First-principles data

r²SCAN predicts that Ba$_{3}$Cu$_{2}$P$_{4}$ [C2/m, No. 12] has a heat of formation of -0.86 eV/atom.

r²SCAN predicts that Na$_{2}$HgGe$_{2}$S$_{6}$ [Cc, No. 9] has a nearest-neighbour Ge–S distance of 2.16 Å, a nearest-neighbour Hg–S distance of 2.55 Å and a nearest-neighbour Na–S distance of 2.82 Å.

HSE06+SOC predicts that conduction electrons in ZnAlAsS [R3m, No. 160] has a maximum power factor per unit relaxation time (PF/τ) at 300 K of 5.4 ×10¹⁰ W/(m K² s), a maximum power factor per unit relaxation time (PF/τ) at 600 K of 18 ×10¹⁰ W/(m K² s) and a maximum power factor per unit relaxation time (PF/τ) at 900 K of 37 ×10¹⁰ W/(m K² s).

HISS gives SiTe2 [Pa-3] (-0.8% uniaxial strain along [111]) a calculated band gap E$_{g}$ of 0.00 eV.

OFR2 gives TiAl$_{7}$ [Fm-3m, No. 225] an average volume per atom of 15.8 Å3/atom.

PBEsol predicts that Mg$_{2}$CdZn$_{3}$O$_{6}$ [P3m1, No. 156] (+0.8% biaxial strain in the (10-10) plane) (remark: without LO-TO splitting) has a highest optical phonon frequency at Γ of 601 cm-1.

r²SCAN gives Pr$_{2}$Cu$_{2}$Cd [C2/m, No. 12] an average volume per atom of 23.4 Å3/atom.

Boltzmann equation in r2SCAN+rVV10, with Mg's mass set to 112.4 gives LiMg$_{2}$InTe$_{4}$ [I-42m, No. 121] (temperature: 300, mass of: Mg, mass: 112.4) a wave-like tunneling fraction of the lattice thermal conductivity at 300 K from the Boltzmann transport equation in r2SCAN with the mass of one element altered of 1.29 %, a 4-phonon to total scattering rate ratio τ$_{4ph}$⁻¹/τ$_{tot}$⁻¹ for heat-carrying modes with one element's mass rescaled (phonon BTE, r2SCAN, 300 K) of 20.6 %, a κ-weighted median phonon MFP at 300 K with mass substitution on one element (Boltzmann transport, r2SCAN meta-GGA) of 152.8 nm, a κ$_{ph}$,a (300 K, r2SCAN BTE, modified mass for one atomic species) of 4.48 W m⁻¹ K⁻¹, a κ$_{l}$,b (300 K, BTE, r2SCAN, mass substitution on one element) of 4.48 W m⁻¹ K⁻¹ and a lattice thermal conductivity along the c axis at 300 K (BTE, r2SCAN, one element's mass modified) of 5.10 W m⁻¹ K⁻¹.

HSE06 gives the (010) surface of ZrTi3N2 [Amm2] (10.4 Å film) an electron work function of 3.59 eV.

r²SCAN gives ZrPd$_{7}$Ga$_{2}$ [I4/mmm, No. 139] a Bader partial charge averaged over Zr sites of 1.82 e, a Bader partial charge averaged over Pd sites of -0.44 e and a Bader partial charge averaged over Ga sites of 0.62 e.

r²SCAN gives a (10-10) slab of La$_{5}$Pb$_{3}$ [P6$_{3}$/mcm, No. 193] (top layer Pb, then La) a specific surface energy of 0.85 J/m².

PET-OMat-S (machine-learned potential) predicts that TaNb3CN3 [P4mm] has a heat of formation of -0.87 eV/atom.

r2SCAN+rVV10 with HSE06 band edges gives Im-3 IrAs3(110) on Pnma SnS(100) a valence band offset ΔE$_{v}$ (positive if lower in SnS) of 1.06 eV.

r²SCAN gives a (24-1) slab of Mg$_{6}$Ti$_{9}$N$_{16}$ [P2, No. 3] a specific surface energy of 1.12 J/m².

r2SCAN+rVV10 predicts that Pm-3m Ti3AlN(111) on P63/m Ba4Ta2O9(0001) has a shortest interatomic distance across the interface of 3.34 Å and an interface dipole barrier of 1.21 eV.

r²SCAN gives Sc$_{2}$Pd$_{4}$Al$_{3}$ [Cmce, No. 64] a mean atoms-in-molecules (AIM) basin volume for Sc of 11.6 Å3, a mean atoms-in-molecules (AIM) basin volume for Pd of 25.5 Å3 and a mean atoms-in-molecules (AIM) basin volume for Al of 8.0 Å3.